Simulation summary

GeAs (germanium arsenide) in R3m | r2SCAN+D4 | unit cell volume (hexagonal axes, Z = 9) 439.2 Å³